Computed values

## BaNa2Se2 (P-3m1)
r2SCAN+rVV10 results
unit cell volume: 148.8 Å³
number of formula units Z: 1
volume per atom: 29.77 Å³

## AuRbSeS2 (C2/c)
PBEsol results
unit cell volume: 538.2 Å³
number of atoms in the cell: 20

## 1T-TaSe2
rVV10 results
unit cell volume (3 atoms): 68.45 Å³

## Ga2NiCa (Cmcm)
r²SCAN results
unit cell volume: 287.5 Å³
number of atoms in the cell: 16

## B1 SrS
PBEsol results
unit cell volume: 213.6 Å³
number of formula units Z: 4

## PdF2-type MgF2
r2SCAN+rVV10 results
unit cell volume: 119.0 Å³
number of atoms in the cell: 12

## TiZr6Te2 (P-62m)
MACE-MPA-0 (machine-learned potential) results
unit cell volume (Z = 1): 196.9 Å³

## TlMn3C (Pm-3m)
r²SCAN results
unit cell volume: 72.00 Å³
number of atoms in the cell: 5
volume per atom: 14.40 Å³

## Al6AgRhRu2 (Amm2)
HISS results
unit cell volume (Z = 2): 278.1 Å³

## SnInAg5 (P21/m)
r²SCAN results
unit cell volume (14 atoms): 264.5 Å³

## YHf4Co5 (P4/mmm)
PET-OMat-S (machine-learned potential) results
unit cell volume: 163.1 Å³
number of formula units Z: 1

## Zn2Zr3 (P4/mmm)
r²SCAN results
unit cell volume (Z = 2): 194.4 Å³

## SnCs2Cl4IBr (I4mm)
HSE06 results
unit cell volume (18 atoms): 667.3 Å³

## AlGa2In3As6 (C222)
PET-OMAD-S (machine-learned potential) results
unit cell volume: 610.2 Å³
number of formula units Z: 2

## FeTiLa2O6 (P4/mmm)
PBE results
unit cell volume (10 atoms): 122.0 Å³

## In3Te2Se2 (C2/m)
r2SCAN+rVV10 results
unit cell volume (Z = 2): 390.9 Å³

## SnBaO2 (P4mm)
optB88-vdW results
unit cell volume (Z = 1): 77.72 Å³

## SbAgSn2Al2 (P-6m2)
PBE results
unit cell volume: 138.3 Å³
number of atoms in the cell: 6
volume per atom: 23.06 Å³

## LiTi16C8As7 (P-6m2)
r²SCAN results
unit cell volume: 425.3 Å³
number of atoms in the cell: 32

## SnTiBa2O6 (Pmm2)
PBEsol results
unit cell volume (10 atoms): 133.6 Å³

## NiPtAl (Pnma)
mBEEF results
unit cell volume: 152.1 Å³
number of formula units Z: 4

## AlScLa2O6 (P-6m2)
SevenNet-0 (machine-learned potential) results
unit cell volume (10 atoms): 145.6 Å³

## MgFe(CO3)2 (P-1)
r2SCAN+U results
unit cell volume: 95.30 Å³
number of atoms in the cell: 10

## BeSe (P63/mmc)
LDA results
unit cell volume (4 atoms): 56.77 Å³